{"formula": "CuSbTe2", "sg": "R3m", "xc": "PBE", "cell volume (hexagonal axes) [Å³]": 391.0, "number of atoms in the cell": 12, "volume per atom [Å³]": 32.59}
{"formula": "InGaSe2", "sg": "P-3m1", "xc": "PET-OMat-S+D3(BJ) (machine-learned potential)", "cell volume (8 atoms) [Å³]": 216.0}
{"formula": "FeRhO3", "sg": "R-3", "xc": "r²SCAN+U", "volume of the unit cell (hexagonal axes, Z = 6) [Å³]": 313.5, "volume per atom [Å³]": 10.45}
{"formula": "Ta16Zn7AgO48", "sg": "C2/m", "xc": "r²SCANh", "cell volume V (144 atoms) [Å³]": 1656}
{"formula": "cubic CaVO3", "sg": "Pm-3m", "xc": "LDA+U", "conventional cell volume [Å³]": 52.66, "number of formula units Z": 1}
{"formula": "PbBeS2", "sg": "R-3m", "xc": "AM05", "cell volume (hexagonal axes, 12 atoms) [Å³]": 217.3, "volume per atom [Å³]": 18.11}
{"formula": "Co2Si3", "sg": "Pcca", "xc": "r²SCAN", "unit-cell volume [Å³]": 234.2, "number of atoms in the cell": 20}
{"formula": "ordered In0.125Al0.875", "sg": "P4/mmm", "xc": "PBEsol", "unit cell volume (8 atoms) [Å³]": 139.0}
{"formula": "ilmenite-type NiMnO3", "xc": "PBE+U", "cell volume V (hexagonal axes) [Å³]": 296.3, "number of atoms in the cell": 30}
{"formula": "InGaSbAs", "sg": "Pm", "xc": "r²SCAN", "unit-cell volume [Å³]": 344.6, "number of atoms in the cell": 12, "volume per atom [Å³]": 28.72}
{"formula": "C25H20BrNO3", "sg": "P1", "xc": "rVV10", "volume of the conventional unit cell [Å³]": 1014, "number of atoms in the cell": 100, "volume per atom [Å³]": 10.14}
{"formula": "B1 ScN", "xc": "r²SCAN", "unit cell volume [Å³]": 91.04, "number of formula units Z": 4, "volume per atom [Å³]": 11.38}
{"formula": "Y4AsP2Se", "sg": "P2/m", "xc": "BEEF-vdW", "cell volume (Z = 1) [Å³]": 189.1}
{"formula": "Na3Mo2Br9", "sg": "Cm", "xc": "r²SCAN+rVV10", "volume of the unit cell [Å³]": 785.1, "number of formula units Z": 2}
{"formula": "InAl3P2Sb2", "sg": "Cmm2", "xc": "PBEsol", "cell volume (16 atoms) [Å³]": 410.5}
{"formula": "AlAu8", "sg": "I4/mmm", "xc": "EAM (force field)", "volume of the unit cell (Z = 2) [Å³]": 306.0}
{"formula": "zinc-blende HgTe", "xc": "B1WC", "cell volume [Å³]": 272.9, "number of formula units Z": 4, "volume per atom [Å³]": 34.11}
{"formula": "NbMoRuPt", "sg": "F-43m", "xc": "PET-OMat-S (machine-learned potential)", "volume of the conventional unit cell [Å³]": 253.9, "number of formula units Z": 4, "volume per atom [Å³]": 15.87}
{"formula": "marcasite-type RuSb2", "xc": "vdW-DF3-opt2", "cell volume V (6 atoms) [Å³]": 129.2}
{"formula": "Li3SbSe3S", "sg": "Cm", "xc": "BEEF-vdW", "cell volume [Å³]": 397.9, "number of formula units Z": 2}
{"formula": "GaKO2", "sg": "P63/mmc", "xc": "LDA", "volume of the unit cell [Å³]": 92.32, "number of formula units Z": 2}
{"formula": "CuIn5S8", "sg": "F-43m", "xc": "r²SCAN+rVV10", "conventional cell volume [Å³]": 1220, "number of formula units Z": 4}
{"formula": "MoTa7", "sg": "P4/mmm", "xc": "optB88-vdW", "unit cell volume (Z = 1) [Å³]": 142.4}
{"formula": "GaRuBaP", "sg": "P4/nmm", "xc": "r²SCAN", "unit cell volume (8 atoms) [Å³]": 192.8}
{"formula": "Ti4C2SnPb", "sg": "P2/m", "xc": "HSE12s", "volume of the unit cell (Z = 1) [Å³]": 120.8}
{"formula": "AgGdGe", "sg": "P-62m", "xc": "r²SCAN+D3", "cell volume [Å³]": 186.0, "number of atoms in the cell": 9}
{"formula": "Cr2CaP2", "sg": "I4/mmm", "xc": "r²SCAN", "volume of the conventional unit cell (10 atoms) [Å³]": 173.1, "volume per atom [Å³]": 17.31}
{"formula": "Al4CoIr2", "sg": "R-3m", "xc": "r²SCAN", "cell volume V (hexagonal axes) [Å³]": 299.5, "number of atoms in the cell": 21}
{"formula": "KMn3O6", "sg": "C2/m", "xc": "r²SCAN", "unit cell volume [Å³]": 471.6, "number of formula units Z": 4, "volume per atom [Å³]": 11.79}
{"formula": "ZrSi2O6", "sg": "C222", "xc": "rigid-ion Morse (force field)", "unit cell volume [Å³]": 319.3, "number of atoms in the cell": 18}
{"formula": "Bi2Sr2Ra", "sg": "C2/c", "xc": "r²SCAN+rVV10", "cell volume (20 atoms) [Å³]": 973.2}
{"formula": "CrMoSi2", "sg": "P21", "xc": "PBEsol", "unit cell volume [Å³]": 104.4, "number of formula units Z": 2, "volume per atom [Å³]": 13.05}